Crystal, Symmetry, Functional, Result
Ce2Th3O9, I-4m2, r2SCAN+U, spacing between the uppermost valence band and the next one of like spin 0.12 eV; absolute energy difference between the majority- and minority-spin VBMs 2.74 eV
CH2CoO3, R-3, r2SCAN+U+rVV10, spacing between the uppermost valence band and the next one of like spin 0.00 eV; absolute energy difference between the majority- and minority-spin VBMs 0.02 eV
Na2AgZrF8, Cmmm, r²SCAN, spacing between the uppermost valence band and the next one of like spin 0.42 eV
CsMn2V2O7Cl, Pma2, r2SCAN+U, spacing between the uppermost valence band and the next one of like spin 0.00 eV
KTlRuF6, I-4m2, r²SCAN, spacing between the uppermost valence band and the next one of like spin 0.70 eV
Ba2Ta3WO12, R-3m, r2SCAN+U, spacing between the uppermost valence band and the next one of like spin 2.06 eV
Ac2MgMoO6, P-1, r2SCAN+U, spacing between the uppermost valence band and the next one of like spin 0.00 eV
FrCrMo2O8, P-3m1, r2SCAN+U, spacing between the uppermost valence band and the next one of like spin 0.04 eV
NiSn(SO4)2, C2/m, r2SCAN+U, spacing between the uppermost valence band and the next one of like spin 0.11 eV
Li2MnCl4, Imma, r2SCAN+U, spacing between the uppermost valence band and the next one of like spin 0.00 eV
2H-VS2, -, r2SCAN+rVV10, spacing between the uppermost valence band and the next one of like spin 0.82 eV
FePoBr6, P-1, r2SCAN+U+rVV10, spacing between the uppermost valence band and the next one of like spin 0.23 eV